Computed values

Within r2SCAN, Na₂PdAuPb₂ [F222] is found to have a unit-cell volume (Z = 4) of 557.9 Å³.
CuCl₂ [P4/mmm] was studied in PBE+D3(BJ), where its volume of the conventional unit cell (3 atoms) equals 74.91 Å³.
Within PBEsol, Ga₂In₂P₃As [Cc] is found to have a unit cell volume of 746.5 Å³ and a number of formula units Z of 4.
Within r2SCAN, TbFe₆Sn₄ [R-3m] is found to have a unit cell volume (hexagonal axes, 33 atoms) of 558.4 Å³.
PrAuIn [P-62m] was studied in r2SCAN, where its volume of the conventional unit cell equals 222.7 Å³ and its number of atoms in the cell equals 9.
Within r2SCAN+rVV10, AlGaO₃ [Pnma] is found to have a cell volume (Z = 4) of 183.9 Å³.
Within r2SCAN+rVV10, PdSnSe₃ [C2/m] is found to have a volume of the unit cell (Z = 4) of 530.5 Å³.
face-centered cubic Au was studied in rSCAN, where its cell volume equals 70.22 Å³ and its number of atoms in the cell equals 4.
Within r2SCAN, Pt2Cu2Mn [R-3m] (remark: not the ground state) is found to have a cell volume V (hexagonal axes) of 207.8 Å³, a number of atoms in the cell of 15 and a volume per atom of 13.85 Å³.
Within HSE06+D3, As₂SSe₂ [R-3m] is found to have a volume of the unit cell (hexagonal axes) of 328.2 Å³ and a number of atoms in the cell of 15.
Within PBEsol, ordered Ta₀.₂Nb₀.₈P [Amm2] is found to have a unit cell volume of 311.2 Å³, a number of atoms in the cell of 20 and a volume per atom of 15.56 Å³.
Within r2SCAN, YCoIn2 [Imma] is found to have a cell volume of 689.3 Å³ and a number of formula units Z of 8.
Ba₄Pd₁₁Cd₂ [C2/m] was studied in r2SCAN, where its unit cell volume (Z = 2) equals 742.2 Å³.
Within r2SCAN+rVV10, ceria (CeO₂) [Fm-3m] is found to have a volume of the conventional unit cell (Z = 4) of 159.5 Å³.
Within r2SCAN+rVV10, Cu₂Se₃ [P-1] is found to have a volume of the conventional unit cell (20 atoms) of 434.0 Å³.
GaAl₂P₃ [C222] was studied in PBEsol, where its unit cell volume equals 488.6 Å³ and its number of atoms in the cell equals 24.
Rb₂CaMg(BO₃)₂ [P-3m1] was studied in HSE06, where its unit cell volume equals 153.1 Å³, its number of formula units Z equals 1 and its volume per atom equals 12.76 Å³.
Within HSE06, Ti₆NiAs₂ [P-62m] is found to have a unit cell volume of 137.9 Å³ and a number of formula units Z of 1.
Sr₆N₂BiSb [Fm-3m] was studied in PET-OMAD-S (machine-learned potential), where its unit cell volume equals 1093 Å³ and its number of formula units Z equals 4.
Au₂Ag₂SnSb [Pmm2] was studied in PBEsol, where its volume of the unit cell (Z = 2) equals 265.3 Å³.
K₂CuGa₃Se₆ [C2/c] was studied in revPBE+D3, where its volume of the unit cell equals 2467 Å³ and its number of atoms in the cell equals 96.
Within r2SCAN, Mn2VO4 [C2/m] is found to have a cell volume of 306.3 Å³ and a number of atoms in the cell of 28.
TiTa2CoAl8 [Pmm2] was studied in r2SCAN, where its unit cell volume (12 atoms) equals 180.8 Å³.
KMgSb [P4/nmm] was studied in PET-OMAD-S (machine-learned potential), where its volume of the conventional unit cell equals 186.4 Å³ and its number of formula units Z equals 2.